First-principles data

At the AMSET, without screening, in r2SCAN with spin-orbit coupling level, MgHg3As16 [P1] (temperature: 600, carriers: electrons, doping: 19) shows an n-type carrier mobility at 600 K computed with AMSET of 38 cm²/Vs, a S (AMSET, ne = 10¹⁹ cm⁻³, T = 600 K) of -372 μV/K and a maximum n-type power factor at 600 K (AMSET) of 16.1 μW/(cm K²).

At the AMSET without the carriers' screening of phonons (r2SCAN's bands fitted to HSE06's, with spin-orbit coupling) level, monoclinic ZnMg₂S₃ [Cc, monoclinic] shows an n-type carrier mobility at 600 K computed with AMSET of 49 cm²/Vs, a maximum n-type power factor at 600 K (AMSET) of 3.0 μW/(cm K²), a S (AMSET, ne = 10¹⁹ cm⁻³, T = 600 K) of -209 μV/K, a ZT at optimal n-type doping (T = 600 K, assumed κL) of 0.15, an AMSET electron mobility along the second-best axis at 600 K of 47 cm²/Vs and an intrinsic electron–polar-phonon scattering rate at 600 K of 128.1 per ps.